MACE-MPA-0 (machine-learned potential) run on SnGaSrH [P3m1] finished: unit cell volume = 87.69 Å³, number of formula units Z = 1, volume per atom = 21.92 Å³
DFT (PBEsol) run on HfSi5C6 [P3m1] finished: unit cell volume (Z = 1) = 133.9 Å³
r2SCAN+U run on MnSbF7 [Cmcm] finished: unit cell volume = 494.6 Å³, number of atoms in the cell = 36
hybrid DFT (HSE06) run on Nb2W3C2N3 [P-6m2] finished: unit cell volume (Z = 1) = 104.5 Å³
PET-OMAD-S (machine-learned potential) run on Ga2PN [P3m1] finished: unit cell volume = 61.97 Å³, number of formula units Z = 1
DFT (PBEsol) run on Zr3Mo2CrN6 [P3m1] (remark: not the ground state) finished: unit cell volume (12 atoms) = 128.4 Å³, volume per atom = 10.70 Å³
DFT (PBEsol) run on Al4CuNi [P-3m1] finished: unit cell volume = 83.96 Å³, number of atoms in the cell = 6
r2SCAN+rVV10 run on AlCdLiF6 [P312] finished: unit cell volume = 111.6 Å³, number of atoms in the cell = 9, volume per atom = 12.40 Å³
WC run on CsBr2 [I4/mmm] finished: unit cell volume (Z = 4) = 504.4 Å³
r2SCAN+rVV10 run on 2H-MoS2 [P63/mmc] finished: unit cell volume (Z = 2) = 109.3 Å³
PET-OMat-S (machine-learned potential) run on PdIrTi4 [P4/mmm] finished: unit cell volume = 94.85 Å³, number of formula units Z = 1, volume per atom = 15.81 Å³
DFT (PBE) run on tungsten(VI) oxide (WO3) [Pm-3m] finished: unit cell volume (4 atoms) = 56.44 Å³
GAM run on Zr4Ni4AlGaSb2 [I-4] finished: unit cell volume = 441.6 Å³, number of formula units Z = 2
r2SCAN+U run on Fe2Bi2Sr3O9 [Aem2] finished: unit cell volume = 1000 Å³, number of formula units Z = 4
r2SCAN+rVV10 run on Ru4Ag3Te8SBr [Pmn2_1] finished: unit cell volume = 769.1 Å³, number of formula units Z = 2
DFT (r2SCAN) run on Pb2KCsO3 [C2] finished: unit cell volume = 692.8 Å³, number of formula units Z = 4